Simulation summary

At the r²SCAN+rVV10 shifted to the HSE06 gap level, CsKPtBi2 (Pmma, orthorhombic) shows an α_dir(589 nm) of 31 per μm and an ideal solar conversion efficiency of a 0.5 micron thick PV cell without phonon-assisted absorption of 11.7 %.